DFT results

We ran r2SCAN+D3(BJ) on ScSb2Se2S2Br (C2/m, No. 12) (+2% uniaxial strain along [010], other dimensions held) and found that its softest optical mode frequency at q = 0 (negative if unstable) is 40.47 cm⁻¹.
We ran SevenNet-0 (machine-learned potential) on infinite-layer CaCuO2 (+2% uniaxial strain along [100], other dimensions held) and found that its softest optical mode frequency at q = 0 (negative if unstable) is 112.9 cm⁻¹.
When TiFeB2 (Amm2) is calculated with HSE, the softest optical mode frequency at q = 0 (negative if unstable) is 90.27 cm⁻¹.
We ran rVV10 on TiF (R-3m, No. 166) and found that its softest optical mode frequency at q = 0 (negative if unstable) is 135.6 cm⁻¹.
We ran HSEsol on VSb2 (I4/mcm, No. 140) (on the lattice of FeSb2) and found that its softest optical mode frequency at q = 0 (negative if unstable) is 107.1 cm⁻¹.
We ran HSEsol on Sc6Al2CO (Fm-3m, No. 225) and found that its softest optical mode frequency at q = 0 (negative if unstable) is 121.6 cm⁻¹.
We ran r2SCAN+D3(BJ) on La2SeF2Cl2 (R-3m, No. 166) (-2.4% uniaxial strain along [1-100]) and found that its softest optical mode frequency at q = 0 (negative if unstable) is 54.67 cm⁻¹.
We ran HSE on Zr2MoAu (Fm-3m, No. 225) and found that its softest optical mode frequency at q = 0 (negative if unstable) is 127.3 cm⁻¹.
When NaTl4Br3I2 (C2/m, No. 12) is calculated with HSE, the softest optical mode frequency at q = 0 (negative if unstable) is 19.47 cm⁻¹.
When Y3Sc3PtSi2 (P-62m) is calculated with GGA-PBEsol, the softest optical mode frequency at q = 0 (negative if unstable) is 49.72 cm⁻¹.
When ScTl2InCl6 (R3, No. 146) (-1.5% uniaxial strain along [1-100]) is calculated with GGA-PBEsol, the softest optical mode frequency at q = 0 (negative if unstable) is 32.25 cm⁻¹, the direction-averaged optical dielectric constant is 4.092 and the static refractive index n(0) averaged over directions is 2.023.
We ran GGA-PBEsol on Zr3Pd4As4 (I-42m, No. 121) and found that its softest optical mode frequency at q = 0 (negative if unstable) is 88.71 cm⁻¹.
We ran PET-OMat-S (machine-learned potential) on PbZn4Se5 (I-4m2, No. 119) and found that its softest optical mode frequency at q = 0 (negative if unstable) is 12.26 cm⁻¹.
We ran r²SCAN on In2Al2As3Bi (Pmm2, No. 25) and found that its softest optical mode frequency at q = 0 (negative if unstable) is 34.22 cm⁻¹, its average lattice thermal conductivity at room temperature is 9.942 W/(m K) and its mean κ_lat of the monoisotopic crystal at room temperature is 9.952 W/(m K).
We ran GGA-PBEsol on TiNb2VN4 (Pmm2, No. 25) and found that its softest optical mode frequency at q = 0 (negative if unstable) is 199.8 cm⁻¹, its λe-ph is 0.337 and its mean free path of electrons at room temperature is 5.620 nm.
When Ag3PS4 (Pmn21, No. 31) (+1% biaxial strain in the (001) plane) is calculated with HSE, the softest optical mode frequency at q = 0 (negative if unstable) is 28.54 cm⁻¹.
We ran GGA-PBEsol on MgHfSiO5 (Cc) and found that its softest optical mode frequency at q = 0 (negative if unstable) is 86.10 cm⁻¹, its direction-averaged optical dielectric constant is 3.425 and its static refractive index n(0) averaged over directions is 1.851.
When InAl4BiSb4 (Cm) is calculated with HSE, the softest optical mode frequency at q = 0 (negative if unstable) is 45.47 cm⁻¹.
We ran GGA-PBEsol on HfRh2Ni (P4/mmm) and found that its softest optical mode frequency at q = 0 (negative if unstable) is 136.7 cm⁻¹.
When SrZn2In (F-43m, No. 216) is calculated with r²SCAN, the softest optical mode frequency at q = 0 (negative if unstable) is 68.47 cm⁻¹.
When Zn5S3Se2 (R-3m) is calculated with GGA-PBEsol, the softest optical mode frequency at q = 0 (negative if unstable) is -53.76 cm⁻¹.
We ran r2SCAN+D3(BJ) on BaSiF6 (Fm-3m, No. 225) (+4.5% biaxial strain in the (001) plane, other dimensions held) and found that its softest optical mode frequency at q = 0 (negative if unstable) is 47.52 cm⁻¹, its direction-averaged optical dielectric constant is 1.699, its static refractive index n(0) averaged over directions is 1.304 and its optical anisotropy Δn (ne − no) is 0.008.
We ran HSE on GeS2 (I-42d, No. 122) (-1.2% biaxial strain in the (110) plane) and found that its softest optical mode frequency at q = 0 (negative if unstable) is 97.22 cm⁻¹.
We ran GGA-PBEsol on BaIr2Ni (R3m) and found that its softest optical mode frequency at q = 0 (negative if unstable) is 45.05 cm⁻¹.